{"compound": "Ga2CrS4", "space_group": "C2/m", "system": "(001) surface", "method": "r2SCAN+rVV10", "valence band maximum below the vacuum level [eV]": 4.00}